{"compound": "CsAuI2Cl", "space_group": "I4/mmm, #139", "method": "DFT (r2SCAN)", "ΔEf [eV/atom]": -0.98}
{"compound": "CsAl2OF5", "space_group": "Imma, #74", "method": "hybrid DFT (HSE06)", "ΔEf [eV/atom]": -3.39}
{"compound": "LuAlO3", "space_group": "P63/mmc, #194", "method": "DFT (PBE)", "ΔEf [eV/atom]": -3.20}
{"compound": "Mo2CSi", "space_group": "P-6m2, #187", "method": "DFT (PBEsol)", "ΔEf [eV/atom]": -0.17}